Simulation summary

r2SCAN meta-GGA gives Sc2Si2O7 in P21/c (on the lattice of Y2Si2O7) a lowest zone-centre optic mode frequency (negative when imaginary) of 74.35 1/cm, an orientationally averaged electronic relative permittivity ε_r,∞ of 3.314 and a mean long-wavelength refractive index of 1.821. Experiment gives unstrained Sc2Si2O7 (thortveitite, C2/m) a refractive index of 1.793 (single crystal, at 589 nm, middle principal value).